Computed values

Compound, Symmetry, Theory, Result
Ca₂YW₂O₈(AsO₄), "I4₁/a, no. 88", r²SCAN, rms displacement along one axis at 0 K (Ca) 0.048 Å; rms displacement along one axis at 0 K (Y) 0.035 Å; rms displacement along one axis at 0 K (W) 0.030 Å; rms displacement along one axis at 0 K (As) 0.034 Å; rms displacement along one axis at 0 K (O) 0.057 Å
NiMnSe₂, "P3̄m1, no. 164", r²SCAN, rms displacement along one axis at 0 K (Ni) 0.047 Å; rms displacement along one axis at 0 K (Mn) 0.050 Å; rms displacement along one axis at 0 K (Se) 0.041 Å